r2SCAN gives F₇HfIn₃ (space group Cm) a conduction-band effective mass of 0.92 m₀. MGGAC gives CdI₆InRb (space group P312) a conduction-band effective mass of 1.02 m₀. r2SCAN predicts that CaO₈TeV₂ (space group C2/m) has a conduction-band effective mass of 1.30 m₀. r2SCAN+U gives AlCu₂FeO₇Sr₂ (space group Ima2) a conduction-band effective mass of 4.10 m₀. r2SCAN predicts that FO₅Pr₂Sb (space group P2₁/c) has a conduction-band effective mass of 0.76 m₀. r2SCAN+rVV10 predicts that C₈H₁₆Br₄S₂Te (space group P2₁/c) has a conduction-band effective mass of 6.10 m₀. r2SCAN gives CaCu₂Se₄Si (space group I4̄2m) a conduction-band effective mass of 0.20 m₀. r2SCAN gives BeH₅Rb₃ (space group I4/mcm) a conduction-band effective mass of 0.98 m₀. r2SCAN+U predicts that Co₂CrO₂₄P₆Ti₃ (space group R3) has a conduction-band effective mass of 33.00 m₀. r2SCAN gives F₆K₂NaSc (space group I4/m) a conduction-band effective mass of 29.00 m₀. r2SCAN+rVV10 predicts that CH₈AsN₃O₄ (space group P2₁/c) has a conduction-band effective mass of 0.68 m₀. r2SCAN+U predicts that BaF₆KV (space group P3m1) has a conduction-band effective mass of 39.00 m₀. r2SCAN+rVV10 gives AtLaS (space group R3̄m) a conduction-band effective mass of 1.40 m₀. MS-B86bl predicts that NaRbSeO4 (space group I-4) has a conduction-band effective mass of 0.71 m₀. LDA predicts that ZnCdAl2Br8 (space group P1) has a conduction-band effective mass of 0.52 m₀. r2SCAN+rVV10 gives HfPt2S4Se2 (space group P-3m1) a conduction-band effective mass of 0.62 m₀. r2SCAN+rVV10 predicts that ZrBr2Cl6 (space group C2/c) has a conduction-band effective mass of 5.90 m₀. r2SCAN+rVV10 gives K2PaU2S6 (space group C2/m) a conduction-band effective mass of 0.74 m₀. PBEsol gives AgAs₂Na₅S₈ (space group Pm) (under uniaxial strain of -0.75% in the [010] direction) (remark: doubtful) a conduction-band effective mass of 0.39 m₀. r2SCAN+rVV10 predicts that Cs₂Mn₃Te₄ (space group Ibam) has a conduction-band effective mass of 3.00 m₀. rev-vdW-DF2 predicts that InGaS2 (space group R3m) has a conduction-band effective mass of 0.15 m₀. PBEsol predicts that Cu2Ga2S3Te (space group C2) has a conduction-band effective mass of 0.10 m₀. PBEsol predicts that AlGaK₄Li₂P₄ (space group I222) (pressurized to 2 GPa) has a conduction-band effective mass of 0.72 m₀. r2SCAN+rVV10 predicts that Cs₂I₆LaLi (space group P3̄m1) has a conduction-band effective mass of 1.80 m₀. r2SCAN+rVV10 gives AuBaS₂SeY (space group Cmcm) a conduction-band effective mass of 0.97 m₀. r2SCAN predicts that bertrandite Be₄H₂O₉Si₂ has a conduction-band effective mass of 0.53 m₀. r2SCAN+rVV10 gives CsTlPuSe3 (space group P21/m) a conduction-band effective mass of 24.00 m₀. r2SCAN predicts that CsF₃O₂W (space group Imma) has a conduction-band effective mass of 3.70 m₀. PBEsol gives SnSi5 (space group C222) (remark: doubtful: the gap is so narrow that the bands may be inverted) a conduction-band effective mass of 0.28 m₀. r2SCAN predicts that La₂N₂Te₂Zr (space group I4/mmm) has a conduction-band effective mass of 0.36 m₀. r2SCAN predicts that ErYO2Se (space group P3m1) has a conduction-band effective mass of 0.65 m₀. PBEsol gives O₇Si₂Y₂ (space group P2₁/m) (+1% equibiaxial strain in (001)) a conduction-band effective mass of 0.47 m₀.